First-principles data

When NaTaVO5 [C2/c] is calculated with r2SCAN+U, the mean Na Bader volume is 8.9 Å³, the mean Ta Bader volume is 8.9 Å³, the mean V Bader volume is 8.5 Å³ and the mean O Bader volume is 15.7 Å³.
When Ba$_{2}$W$_{3}$O$_{10}$ [#12] is calculated with r2SCAN+U, the electron band mass is 2.20 m0.
When MnGaAlSe$_{4}$ [#82] is calculated with r2SCAN+rVV10, the T$_{CW}$ is -30 K.
We ran r2SCAN meta-GGA on Na3ScF6 [P21/c] (remark: without LO-TO splitting) and found that its top zone-centre optical mode is 517 cm⁻¹.
We ran r2SCAN meta-GGA on MnPd$_{5}$Cu$_{4}$ [#123] and found that its magnetic moment is 0.0 Bohr magnetons per atom.
We ran r2SCAN+U on Co$_{2}$CrO$_{5}$ [#15] (remark: Some of its fitted couplings may be false, so none of these values can be relied on) and found that its average spin moment m$_{s}$ per Cr site including the moments it induces is 2 μB.
We ran r2SCAN+rVV10 on C$_{5}$H$_{5}$CoN$_{5}$O$_{3}$ [#2] and found that its elastic modulus c$_{11}$ is 117 GPa, its elastic modulus c$_{12}$ is 26.6 GPa, its elastic modulus c$_{13}$ is 16.8 GPa, its elastic modulus c$_{22}$ is 63.8 GPa, its elastic modulus c$_{23}$ is 17.8 GPa and its elastic modulus c$_{33}$ is 36.5 GPa.
We ran r2SCAN meta-GGA on Ca$_{2}$Mg$_{3}$Pt$_{2}$Ga [#8] and found that its bulk modulus is 55 GPa.
When Rb3Bi2NpTe6 [C2/m] is calculated with r2SCAN+rVV10, the V/N is 38 Å^3/atom.
We ran r2SCAN meta-GGA on a dilute Sr solute in ZrCuSiP [P4/nmm] (remark: it replaces Zr; with a chemical potential of -2.56 eV for the replaced atom) and found that its heat of solution with respect to the pure elemental solute is -0.02 eV.
When ordered Sn$_{0.375}$Ge$_{0.5}$Si$_{0.125}$ [#121] is calculated with HSE06 hybrid DFT, the calculated electronic band gap is 0.5 eV.
We ran rev-vdW-DF2 on GeIBr$_{2}$ [#12] (at 2 GPa) (remark: doubtful) and found that its hole effective mass m$_{h}$* harmonically averaged over directions is 1.371 m0.
When ScAgS2 [P-3m1] is calculated with DFT (PBEsol), the calculated electronic band gap is 0.6 eV.
We ran r2SCAN meta-GGA on Ir$_{5}$CoAl$_{4}$ [#123] (at 20 GPa) and found that its average DOS within approximately ±0.2 eV of the Fermi level is 0.298 states/eV per atom, its spin polarization P close to the Fermi level is -42.90 % and its largest local magnetic moment (spin contribution) is 2.129 μB.
We ran r2SCAN+U on BaLaBiFeO$_{6}$ [#8] and found that its magnetic moment is 0.4 Bohr magnetons per atom.
When Cu$_{2}$SiSe$_{2}$S [#36] is calculated with r2SCAN meta-GGA, the elastic modulus c$_{44}$ is 27.0 GPa, the elastic modulus c$_{55}$ is 30.2 GPa and the elastic modulus c$_{66}$ is 33.2 GPa.
We ran HSE03 on YGe2 [I4/mmm] and found that its lowest q = 0 optical phonon frequency ν$_{opt}$ (minus sign if imaginary) is 106.4 cm⁻¹.
We ran vdW-DF-C09 on HfPtS$_{4}$ [#10] and found that its electron band mass is 0.42 m0.
When Rb$_{3}$AuBrCl [#11] is calculated with r2SCAN+rVV10, the V/N is 39 Å^3/atom.
We ran r2SCAN meta-GGA on BiInO4 [P2/c] and found that its crystallographic density D$_{x}$ is 8.22 g/cm^3 and its crystal binding energy relative to isolated atoms is 3.97 eV/atom.
When BaPdGa$_{4}$ [#51] is calculated with r2SCAN meta-GGA, the Pd quadrupolar coupling constant C$_{Q}$ (absolute value) is 31.0 MHz and the max. NQR freq. (Pd) is 9.18 MHz.
We ran r2SCAN+U on MnSnTeO$_{6}$ [#163] and found that its electron occupation of the 3d subshell per manganese atom is 5.1, its occupied Mn 3d band center relative to the valence band maximum is -1.81 eV, its electron occupation of the 5s subshell per tin atom is 0.6, its occupied Sn 5s band center relative to the valence band maximum is -6.98 eV, its electron occupation of the 5p subshell per tin atom is 0.9 and its occupied Sn 5p band center relative to the valence band maximum is -4.58 eV.
When Cs$_{2}$PaI$_{4}$Cl$_{2}$ [#12] is calculated with r2SCAN+rVV10, the electron band mass is 8.60 m0.
We ran PET-OMat-S (machine-learned potential) on Al$_{6}$B$_{2}$N$_{2}$AsP$_{5}$ [#1] and found that its transverse acoustic velocity v$_{T}$ in polycrystalline form is 4.523 km s⁻¹ and its Debye temperature (elastic) is 592.5 K.
We ran r2SCANh on Ca$_{2}$Mg$_{3}$ZnP$_{4}$ [#164] and found that its calculated electronic band gap is 1.9 eV.
We ran r2SCAN meta-GGA on LiYb$_{2}$Fe$_{2}$N$_{3}$ [#15] and found that its average Li Bader charge is 0.84 e, its average Yb Bader charge is 1.56 e, its average Fe Bader charge is 0.50 e and its average N Bader charge is -1.65 e.
When La$_{6}$SbS$_{5}$ [#12] is calculated with r2SCAN+rVV10, the imaginary part of the dielectric constant due to interband transitions at 3 eV is 3.9 and the imaginary part of the dielectric constant due to interband transitions at 5 eV is 4.9.
We ran SevenNet-l3i5+D3(BJ) (machine-learned potential) on Sb substituting for Te (site 3 of 3) in W2Mo2S5Te3 [P3m1] (1 in 9) and found that its substitutional energy is 0.2 eV.
We ran r2SCAN meta-GGA on Zr$_{8}$C$_{3}$O$_{2}$ [#12] and found that its minimum Zr–C interatomic distance is 2.27 Å and its minimum Zr–O interatomic distance is 2.27 Å.
We ran r2SCAN+rVV10 on Fm-3m PtIn2(111) on R3m InSe(0001) (remark: this method failed a lab check: work of separation) and found that its interface separation energy is 0.40 J/m2.
We ran r2SCAN meta-GGA on LiH$_{2}$PO$_{4}$ (monolithium phosphate) [#33] and found that its m$_{h}$* along c is 1.8 m0.
We ran r2SCAN meta-GGA on Sc$_{3}$SiC$_{3}$ [#63] and found that its unscreened Drude plasma energy is 2.55 eV, its minimum Drude plasma frequency over polarization directions is 1.61 eV, its lowest plasmon excitation energy is 12.54 eV, its solar absorptance α$_{s}$ (opaque) is 61 %, its luminous transmittance of a 10 nm thick film is 38 % and its hyperbolic bandwidth is 0.20 eV.